Calculated properties

MgNi₃Fe₅Cr₃O₁₆ in #160; r2SCANh; r2SCANh band gap 1.86 eV; r²SCANh direct–fundamental gap difference 0.00 eV
NiMnO₂ in #166; r2SCANh; r2SCANh band gap 2.95 eV; r²SCANh direct–fundamental gap difference 0.46 eV